Simulation summary

Q: What does DFT (r2SCAN) give for monoclinic AgAuSn2 (P21/m, #11)?
A: The conventional cell volume is 177.9 Å³ and the number of atoms in the cell is 8.

Task: estimate the DFT (PBE) result for tetragonal Cr2Ge2Mg (I4/mmm, #139).
Answer: unit-cell volume 166.1 Å³, number of atoms in the cell 10 and volume per atom 16.61 Å³

Task: estimate the DFT (r2SCAN) result for monoclinic Ag3Pd6Te (P2/m, #10).
Answer: volume of the conventional unit cell 162.9 Å³ and number of atoms in the cell 10

Q: What does DFT (r2SCAN) give for MoN (P63/mmc)?
A: The conventional cell volume (8 atoms) is 79.92 Å³.

Task: estimate the SevenNet-l3i5 (machine-learned potential) result for WMoCr2C2 (Pm).
Answer: unit-cell volume 68.15 Å³, number of formula units Z 1 and volume per atom 11.36 Å³

Q: What does DFT (r2SCAN) give for YHfB8 (Cmmm)?
A: The conventional cell volume is 385.6 Å³ and the number of atoms in the cell is 40.

Task: estimate the r²SCAN+D4 result for orthorhombic BrLiO3U (Imma, #74).
Answer: unit cell volume 464.4 Å³, number of formula units Z 4 and volume per atom 19.35 Å³

Task: estimate the SevenNet-0 (machine-learned potential) result for TiFeO3 (R3c).
Answer: conventional cell volume (hexagonal axes) 325.7 Å³, number of atoms in the cell 30 and volume per atom 10.86 Å³

Task: estimate the vdW-DF3-opt2 result for cubic xenon (Im-3m, #229).
Answer: unit cell volume (2 atoms) 116.2 Å³

Task: estimate the PET-OMAD-S (machine-learned potential) result for tetragonal CuLiSb6Zr4 (I-42m, #121).
Answer: unit cell volume (24 atoms) 521.9 Å³

Task: estimate the BEEF-vdW result for hexagonal trinickel silicide (P63/mmc, #194).
Answer: conventional cell volume 87.19 Å³ and number of formula units Z 2

Task: estimate the DFT (PBE) result for Ca2Mn3O8 (C2/m).
Answer: cell volume V (26 atoms) 310.2 Å³

Q: What does DFT (PBEsol) give for rhombohedral Hf5N8Si (R-3m, #166)?
A: The unit-cell volume (hexagonal axes, 42 atoms) is 512.5 Å³.

Task: estimate the DFT (PBEsol) result for Mn2Co2Ni3 (Cmmm) (remark: not the ground state).
Answer: unit cell volume 148.2 Å³ and number of formula units Z 2

Task: estimate the DFT (r2SCAN) result for BaSrCrRuO6 (F-43m).
Answer: cell volume 486.0 Å³ and number of formula units Z 4

Q: What does DFT (PBEsol) give for rhombohedral Al2PSb (R3m, #160)?
A: The volume of the conventional unit cell (hexagonal axes) is 295.5 Å³, the number of formula units Z is 3 and the volume per atom is 24.62 Å³.

Q: What does DFT (PBEsol) give for tetragonal LaNi2Si2 (I4/mmm, #139)?
A: The unit cell volume is 158.7 Å³ and the number of formula units Z is 2.

Task: estimate the DFT (r2SCAN) result for hexagonal AuCuSn (P63/mmc, #194).
Answer: volume of the conventional unit cell (Z = 2) 110.6 Å³ and volume per atom 18.43 Å³

Q: What does rigid-ion Morse (force field) give for Sn2Si3O10 (C2)?
A: The conventional cell volume (30 atoms) is 827.2 Å³.

Task: estimate the DFT (r2SCAN) result for NiSi (I4/mmm).
Answer: unit cell volume 125.8 Å³ and number of atoms in the cell 8

Q: What does DFT (PBEsol) give for tetragonal CaSe2Sn (P4/mmm, #123)?
A: The cell volume V is 103.8 Å³, the number of atoms in the cell is 4 and the volume per atom is 25.95 Å³.

Q: What does DFT-LDA give for orthorhombic GeO4Ti (Cmmm, #65)?
A: The unit cell volume (Z = 2) is 116.3 Å³.

Task: estimate the DFT (r2SCAN) result for tetragonal TiZnZr (I4mm, #107).
Answer: volume of the conventional unit cell (Z = 2) 109.5 Å³

Task: estimate the MACE-MPA-0 (machine-learned potential) result for monoclinic ordered CaGa1.5Al0.5 (Cm, #8).
Answer: volume of the conventional unit cell (12 atoms) 262.7 Å³

Q: What does HSE06+D3 give for hexagonal barium manganite (P63mc, #186)?
A: The cell volume is 131.8 Å³ and the number of atoms in the cell is 10.

Q: What does DFT (r2SCAN) give for rhombohedral CCr2Sn (R3m, #160)?
A: The cell volume (hexagonal axes, 12 atoms) is 163.1 Å³ and the volume per atom is 13.59 Å³.

Q: What does DFT (PBE) give for C15 Co2Nb (Fd-3m, #227)?
A: The cell volume V is 304.6 Å³ and the number of atoms in the cell is 24.

Q: What does DFT (r2SCAN) give for trigonal AsInO6Si (P-31c, #163)?
A: The conventional cell volume is 179.3 Å³, the number of atoms in the cell is 18 and the volume per atom is 9.960 Å³.

Q: What does PET-OMAD-S (machine-learned potential) give for hexagonal AsBa (P-6m2, #187)?
A: The conventional cell volume (Z = 2) is 139.1 Å³ and the volume per atom is 34.77 Å³.

Task: estimate the DFT (r2SCAN) result for orthorhombic Ba2GePt8 (Amm2, #38).
Answer: conventional cell volume (22 atoms) 436.5 Å³ and volume per atom 19.84 Å³

Q: What does DFT (r2SCAN) give for UAu3Al4 (P4/mmm)?
A: The conventional cell volume (Z = 1) is 154.9 Å³.

Q: What does DFT (PBEsol) give for cubic Ag3Bi4La3 (I-43d, #220)?
A: The cell volume V (Z = 4) is 1081 Å³.